First-principles data

MnMgF$_6$ in #225 / DFT (PBE) / magnetic moment 0.0 μB per atom
Nb$_3$Ge$_2$ in #127 / DFT (r2SCAN) / magnetic moment 0.0 μB per atom
ZrBr in R-3m / DFT (PBE) / magnetic moment 0.0 μB per atom
ThCaLi$_2$Se$_4$ in #6 / DFT (r2SCAN) / magnetic moment 0.0 μB per atom
CoLaO$_3$ in #2 / hybrid DFT (HSE06) / magnetic moment 0.4 μB per atom; vs expt.: CoLaO3 (phase not stated): saturation moment per atom = 0.14 μB (epitaxial film under tensile strain)
AgPtCa$_2$ in #225 / DFT (r2SCAN) / magnetic moment 0.0 μB per atom
tetragonal FeTe, isolated sheet, 1-layer / DFT (PBEsol) / magnetic moment 1.0 μB per atom
Ir$_2$Tc in #139 / DFT (r2SCAN) / magnetic moment 0.0 μB per atom
TbS in #225 / DFT (PBE) (remark: 4f moments left out) / magnetic moment 0.0 μB per atom
Re$_2$FeO$_8$ in #31 / r2SCAN+U / magnetic moment 0.0 μB per atom
KNaH2 in P63/mmc / r2SCAN+rVV10 / magnetic moment 0.0 μB per atom
Sn$_5$AlZn$_2$ in #2 / DFT (r2SCAN) / magnetic moment 0.0 μB per atom
Ag$_2$TlPS$_4$ in #121 / r2SCAN+rVV10 / magnetic moment 0.0 μB per atom
RhNb$_4$P in #124 / DFT (r2SCAN) / magnetic moment 0.0 μB per atom
WSr$_3$N$_3$ in #176 / DFT (PBEsol) / magnetic moment 0.0 μB per atom
PdCaH$_2$ in #51 / DFT (r2SCAN) / magnetic moment 0.0 μB per atom
PdRb$_2$I$_6$ in #139 / r2SCAN+rVV10 / magnetic moment 0.0 μB per atom
HgRbCl$_3$ in #221 / DFT (r2SCAN) / magnetic moment 0.0 μB per atom
NbSr$_3$ON$_3$ in #160 / r2SCAN+rVV10 / magnetic moment 0.0 μB per atom
BaGaSn in P3m1 / DFT (r2SCAN) / magnetic moment 0.0 μB per atom
Ba2FeWO6 in P-6m2 / r2SCAN+U / magnetic moment 0.0 μB per atom
GaTiPt$_2$ in #194 / DFT (r2SCAN) / magnetic moment 0.0 μB per atom
Fe$_3$TaB$_2$ in #191 / DFT (r2SCAN) / magnetic moment 0.0 μB per atom
TlRbF$_2$ in #59 / DFT (r2SCAN) / magnetic moment 0.0 μB per atom
PdNa$_2$P$_2$S$_6$ in #12 / r2SCAN+rVV10 / magnetic moment 0.0 μB per atom
Pb$_2$NaCsTe$_3$ in #160 / DFT (r2SCAN) / magnetic moment 0.0 μB per atom
PtSiS in #29 / hybrid DFT (HSE06) / magnetic moment 0.0 μB per atom
farringtonite Mg3(PO4)2 in P21/c / r2SCAN+rVV10 / magnetic moment 0.0 μB per atom
Ce2Rh3Ga in R-3m / DFT (r2SCAN) / magnetic moment 0.2 μB per atom
LaLiSi in #129 / rev-vdW-DF2 / magnetic moment 0.0 μB per atom
HoSiS$_3$ in #148 / r2SCAN+rVV10 (remark: 4f moments left out) / magnetic moment 0.0 μB per atom
TcAlSrO$_6$ in #216 / DFT (PBEsol) / magnetic moment 0.0 μB per atom